{"compound": "chalcopyrite zinc silicon arsenide", "space_group": "I-42d", "system": "temperature: 600, bands: hse06, doping: 20", "method": "Boltzmann transport at a constant relaxation time (r2SCAN's bands fitted to HSE06's, with spin-orbit coupling)", "thermopower at 600 K for hole doping of 10²⁰ cm⁻³ within the constant scattering time approximation [μV/K]": 191, "p-type conductivity mass at 600 K and a doping level of 10²⁰ cm⁻³ [m_0]": 0.48, "p-type Nv*K* at 600 K and a carrier density of 10²⁰ cm⁻³": 2.8, "p-type power factor maximised over carrier concentration at 600 K for a 10 fs scattering time [μW/(cm K²)]": 30.2, "maximum p-type power factor along the best axis at 600 K (τ = 10 fs) [μW/(cm K²)]": 34.0, "p-type power factor anisotropy at 600 K (best-axis peak over worst-axis value at the same doping)": 1.2}